DFT results

thiogallate-type cadmium aluminum selenide by r²SCAN and r²SCAN+rVV10 → low-frequency dielectric constant 8.4
Ba2ScSbO6 [Fm-3m], temperature: 300 by r2SCAN → LTC in the direction of easiest heat flow at 300 K from the phonon Boltzmann equation at the r2SCAN level 9.28 W/mK, average lattice thermal conductivity κL at 300 K without isotope scattering (Boltzmann transport equation, r2SCAN) 9.33 W/mK, four-phonon scattering rate of heat-carrying phonons normalized to their total rate at 300 K (Boltzmann equation, r2SCAN functional) 7.0 %, phonon mean-free-path at a normalised accumulated thermal conductivity of 0.5 at 300 K (Peierls–Boltzmann equation, r²SCAN) 63.8 nm, κL along a at 300 K (BTE, r2SCAN) 9.28 W/mK, lattice contribution to the thermal conductivity along b at 300 K (Boltzmann transport, r2SCAN meta-GGA) 9.28 W/mK
O2RbSc [P6_3/mmc, hexagonal] by r2SCAN → n-type DOS effective mass 1.6 m_0, effective density of states for electrons at T = 300 K 4.9e+19 cm⁻³, CB1–CB2 separation 0.43 eV, hole mass 3.1 m_0, density-of-states mass md* for holes 10 m_0, valence band effective density of states Nv at 300 K 8.3e+20 cm⁻³
Pd6ZrO8 [Fm-3m] by r2SCAN → net spin moment 0.00 Bohr magnetons per atom
ordered Ge0.75Si0.25 [I-42d, tetragonal] by r2SCAN → computed E_gap 0.76 eV
YOF (yttrium oxyfluoride) [Pbca, orthorhombic] by r2SCAN → 4d-projected electron count per Y site in the occupied bands 1.1, normalized first moment of the occupied Y 4d projected density of states about the VBM -2.80 eV, 2p-projected electron count per O site in the occupied bands 4.9, normalized first moment of the occupied O 2p projected density of states about the VBM -1.38 eV, 2p-projected electron count per F site in the occupied bands 5.6, normalized first moment of the occupied F 2p projected density of states about the VBM -4.46 eV
Ga3La2Rh4Zn [P-4m2, tetragonal] by r2SCAN → mean imaginary part of the interband dielectric function from 800 to 2500 nm 40
BiCa2F [P2_1/c, monoclinic], La incorporated on the Ca sublattice, lattice site 4e (0.36, 0.51, 0.22), growth environment where the defect forms most readily by r²SCAN+rVV10 with HSE06 band edges → defect formation energy ΔHD,q (q = +1, EF = EV) -0.52 eV, defect formation energy ΔHD,q (q = -1, EF = EV) 2.49 eV, defect formation energy ΔHD,q (q = -2, EF = EV) 4.42 eV
Ni7Pr2 [R-3m, rhombohedral] by r2SCAN → Pr 5d projected DOS at the Fermi level (states/eV per Pr atom) 0.36, Ni 3d projected DOS at the Fermi level (states/eV per Ni atom) 0.73
Cu2KS4V [Ama2, orthorhombic] by r2SCAN → cell volume per atom 22.1 Å³/atom
Ba8O2Pd(010) slab [C2/m, monoclinic], top layer 2 Ba, then Ba4PdO2 by r²SCAN+rVV10 → γ_surf 0.32 J/m^2
HfTi3Si2C6 [P3m1] by PET-MAD-S 1.6+D3(BJ) (machine-learned potential) → lowest zone-center optical phonon frequency (negative if imaginary) 49.88 cm^-1, average lattice thermal conductivity at 300 K 45.33 W/mK, κL (⊥ c, 300 K) 63.71 W/mK, lattice contribution to the c-axis thermal conductivity at 300 K 8.563 W/mK, average lattice thermal conductivity of the isotopically pure crystal at 300 K 49.13 W/mK
arsenopyrite-type FeSSb by r²SCANh → net spin moment 0.00 Bohr magnetons per atom
CsVPS5 [P-1] by r²SCAN+rVV10 → me* 4.30 m_0
beta-brass (CuZn) [Pm-3m, cubic] by vdW-DF2 → single-crystal elastic constant C33 80.4 GPa, single-crystal elastic constant C44 50.6 GPa, single-crystal elastic constant C66 50.6 GPa [measured: C44 82.4 GPa (single crystal)]
alpha-alumina [R-3c, rhombohedral], F incorporated on the O sublattice neighboring N incorporated on the O sublattice by HSE06 (remark: F_O–N_O(+4) may not be converged; the host may rearrange around F_O–N_O(+4)) → spin magnetic moment in the +4 charge state 0 μB